{"compound": "CaLa3Te4", "space_group": "Cmmm", "system": "neutral Ca-on-La antisite (site 1 of 2), 32-atom cell", "method": "HSE06 hybrid DFT", "density of states within about 0.4 eV of the Fermi level [states/eV per atom]": 0.406}
{"compound": "AlZn2Pt4La", "space_group": "R-3m, #166", "system": "neutral vacant Pt site (4-fold site), 32 atoms/cell", "method": "HSEsol", "density of states within about 0.4 eV of the Fermi level [states/eV per atom]": 0.355}